Sr2AgZn (space group Fm-3m) | r2SCAN-L | unit cell volume: 475.7 Å³ | number of atoms in the cell: 16
Ir₄CuAl₂Ga (space group Fmm2) | r2SCAN | unit cell volume (Z = 4): 427.4 Å³ | volume per atom: 13.36 Å³
Ti₃BeB₅ (space group Imma) | r2SCAN | unit cell volume (Z = 4): 321.5 Å³
InTe (space group R3m) | PBE+D3(BJ) | unit cell volume (hexagonal axes): 422.2 Å³ | number of formula units Z: 6
MgSc₂HfN₄ (space group P2/m) | MS0 | unit cell volume (8 atoms): 90.06 Å³
Ba₂Mg₃Cd (space group R3̄m) | r2SCAN+rVV10 | unit cell volume (hexagonal axes): 582.5 Å³ | number of formula units Z: 3
LaMg₃Ag₂ (space group P6/mmm) | r2SCAN+rVV10 | unit cell volume (Z = 3): 413.5 Å³
Li₄NI (space group R3̄m) | PBEsol | unit cell volume (hexagonal axes): 274.5 Å³ | number of formula units Z: 3
IrN (space group F-43m) | r2SCAN | unit cell volume: 98.97 Å³ | number of atoms in the cell: 8
Hf₃ZrO₈ (space group C222) | PET-OMat-S (machine-learned potential) | unit cell volume (24 atoms): 342.1 Å³ | volume per atom: 14.25 Å³
A15 V₃Si | HSE06 | unit cell volume (8 atoms): 101.1 Å³
SnC (space group P3m1) | r2SCAN | unit cell volume: 100.5 Å³ | number of formula units Z: 3 | volume per atom: 16.75 Å³
Y₃LuSi₄ (space group Cm) | r2SCAN | unit cell volume: 340.2 Å³ | number of formula units Z: 2
GdPtSi₂ (space group Immm) | PBE+U | unit cell volume: 590.4 Å³ | number of atoms in the cell: 32
Hf3Ti2Pt3C (space group P4/mmm) | r2SCAN | unit cell volume: 147.2 Å³ | number of atoms in the cell: 9
Sc₂InAlN₄ (space group C2/m) | PET-OMAD-S (machine-learned potential) | unit cell volume (16 atoms): 173.0 Å³